{"compound": "Na10CaSn12", "space_group": "I-43m", "method": "Boltzmann equation in r2SCAN+rVV10", "mean width of the phonons, as a share of their frequency, at 300 K by the Boltzmann equation in r2SCAN [%]": 5.01}
{"compound": "delafossite CuAlO2", "space_group": "R-3m", "system": "temperature: 300", "method": "Boltzmann equation in r2SCAN", "mean width of the phonons, as a share of their frequency, at 300 K by the Boltzmann equation in r2SCAN [%]": 1.74, "share of the lattice thermal conductivity that is tunnelling between modes at 300 K by the Boltzmann equation in r2SCAN [%]": 0.25}
{"compound": "Zn3CoS4", "space_group": "P-43m", "system": "temperature: 300", "method": "Boltzmann equation in r2SCAN+rVV10", "mean width of the phonons, as a share of their frequency, at 300 K by the Boltzmann equation in r2SCAN [%]": 1.42, "share of the lattice thermal conductivity that is tunnelling between modes at 300 K by the Boltzmann equation in r2SCAN [%]": 0.72}